DFT results

CdIr2S4 [Fd-3m, #227] by DFT-r2SCAN → cell volume (56 atoms) 1071 Å³
KScZr2N4 [R-3m, #166] by DFT-PBEsol → volume of the unit cell (hexagonal axes, Z = 3) 316.8 Å³, volume per atom 13.20 Å³